AgAlBr3Cl (P1) by DFT (r2SCAN) => unit-cell volume 191.5 Å³, number of atoms in the cell 6
Au (Im-3m) by DFT (r2SCAN) => unit-cell volume 35.20 Å³, number of atoms in the cell 2, volume per atom 17.60 Å³
Al3As4In (P-4m2) by PET-OMAD-S (machine-learned potential) => unit-cell volume 193.0 Å³, number of formula units Z 1
MgN3PZn (Cc) by DFT (r2SCAN) => unit-cell volume (Z = 4) 254.9 Å³, volume per atom 10.62 Å³
TiN (titanium(III) nitride) by DFT-PBE => unit-cell volume (8 atoms) 76.82 Å³
half-Heusler BiFeNb by PET-OMat-S+D3(BJ) (machine-learned potential) => unit-cell volume (Z = 4) 219.0 Å³
As4Ga3In3Sb2 (Cm) by PET-MAD-S 1.6+D3(BJ) (machine-learned potential) => unit-cell volume (24 atoms) 651.2 Å³
LiPS3 (C2/m) by DFT-PBE => unit-cell volume (20 atoms) 439.4 Å³
Al2GaIr (Cmcm) by hybrid DFT (HSE06) => unit-cell volume 243.9 Å³, number of formula units Z 4
Ge3HgI12Zn2 (Pm) by DFT (r2SCAN) => unit-cell volume (Z = 1) 713.2 Å³
VTe2 (vanadium(IV) telluride) (P63/mmc) by r²SCAN+rVV10 => unit-cell volume (Z = 4) 308.2 Å³, volume per atom 25.68 Å³
Zn3GaAlS6 (R3m) by DFT (r2SCAN) => unit-cell volume (hexagonal axes, 33 atoms) 641.6 Å³
Au7Ta5 (C2/m) by DFT-PBEsol => unit-cell volume (24 atoms) 405.9 Å³
Cu2InBS4 (I-4) by DFT (r2SCAN) => unit-cell volume (16 atoms) 279.3 Å³, volume per atom 17.46 Å³
Al2O3 (R3m) by SCAN+rVV10 => unit-cell volume (hexagonal axes, 15 atoms) 134.2 Å³
Ag2CuAsO4 (P1) by DFT (r2SCAN) => unit-cell volume 108.1 Å³, number of atoms in the cell 8, volume per atom 13.52 Å³
Cl4Hf2S3Te (Cm) by r²SCAN+D3(BJ) => unit-cell volume (Z = 2) 485.1 Å³
KBa2PO (P4/mmm) by MACE-MPA-0 (machine-learned potential) => unit-cell volume (Z = 1) 144.0 Å³, volume per atom 28.81 Å³
As4Be2GeSi (I-4) by DFT (r2SCAN) => unit-cell volume 310.2 Å³, number of formula units Z 2
HfNiSi2 (Pmn21) by PET-OMat-S (machine-learned potential) => unit-cell volume (8 atoms) 113.7 Å³
LiGaBr4 (P21/c) by r²SCAN+rVV10 => unit-cell volume 669.8 Å³, number of atoms in the cell 24
AlGaP2 (P3m1) by DFT (r2SCAN) => unit-cell volume 162.9 Å³, number of formula units Z 2
InLi2Pd (F-43m) by DFT-PBEsol => unit-cell volume (16 atoms) 251.5 Å³
Cs2F5MoO (I4mm) by DFT-PBEsol => unit-cell volume 375.0 Å³, number of atoms in the cell 18, volume per atom 20.83 Å³